DFT results

formula & symmetry & theory & result \\
\hline
NH$_{4}$SbCl$_{6}$ & C2/c & r2SCAN+rVV10 & N-site V$_{zz}$ -0.062 ×10²¹ V/m²; EFG asymmetry parameter η at the N site 0.84; N NQCC (absolute value) 0.031 MHz; position of the highest-frequency peak in the nitrogen NQR spectrum 0.029 MHz; Sb-site V$_{zz}$ -1.65 ×10²¹ V/m²; EFG asymmetry parameter η at the Sb site 0.18 \\
Sr$_{2}$Cu$_{2}$O$_{5}$ & Ima2 & DFT-r2SCAN & Sr-site V$_{zz}$ -4.29 ×10²¹ V/m²; EFG asymmetry parameter η at the Sr site 0.40; Sr NQCC (absolute value) 31.6 MHz; position of the highest-frequency peak in the strontium NQR spectrum 5.20 MHz \\
BaCu$_{2}$P$_{4}$ & Fddd & DFT-r2SCAN & Ba-site V$_{zz}$ 9.94 ×10²¹ V/m²; EFG asymmetry parameter η at the Ba site 0.14; Ba NQCC (absolute value) 56.7 MHz; position of the highest-frequency peak in the barium NQR spectrum 28.5 MHz; Cu-site V$_{zz}$ 1.54 ×10²¹ V/m²; EFG asymmetry parameter η at the Cu site 0.48 \\
KPuSe$_{4}$ & P4/nbm & r2SCAN+rVV10 & K-site V$_{zz}$ -0.82 ×10²¹ V/m²; EFG asymmetry parameter η at the K site 0.02; K NQCC (absolute value) 1.20 MHz; position of the highest-frequency peak in the potassium NQR spectrum 0.599 MHz; Se-site V$_{zz}$ 53.8 ×10²¹ V/m²; EFG asymmetry parameter η at the Se site 0.14 \\
Mo$_{5}$GeB$_{2}$ & I4/mcm & DFT-r2SCAN & Ge-site V$_{zz}$ 4.16 ×10²¹ V/m²; EFG asymmetry parameter η at the Ge site 0.00; Ge NQCC (absolute value) 19.7 MHz; position of the highest-frequency peak in the germanium NQR spectrum 3.29 MHz; B-site V$_{zz}$ 0.62 ×10²¹ V/m²; EFG asymmetry parameter η at the B site 0.18 \\
La$_{2}$Rh$_{4}$SnGe$_{3}$ & P$\bar{4}$m2 & DFT-r2SCAN & La-site V$_{zz}$ 5.84 ×10²¹ V/m²; EFG asymmetry parameter η at the La site 0.26; La NQCC (absolute value) 29.1 MHz; position of the highest-frequency peak in the lanthanum NQR spectrum 6.19 MHz; Sn-site V$_{zz}$ -14.2 ×10²¹ V/m²; EFG asymmetry parameter η at the Sn site 0.00 \\
Co$_{3}$Ni$_{12}$Rh & P4/mmm & DFT-r2SCAN & Rh-site V$_{zz}$ -1.00 ×10²¹ V/m²; EFG asymmetry parameter η at the Rh site 0.00 \\
LiNbF$_{6}$ & R$\bar{3}$ & DFT-r2SCAN & Li-site V$_{zz}$ 0.00 ×10²¹ V/m²; Nb-site V$_{zz}$ -0.32 ×10²¹ V/m²; EFG asymmetry parameter η at the Nb site 0.00; Nb NQCC (absolute value) 2.48 MHz; position of the highest-frequency peak in the niobium NQR spectrum 0.414 MHz; F-site V$_{zz}$ 4.47 ×10²¹ V/m² \\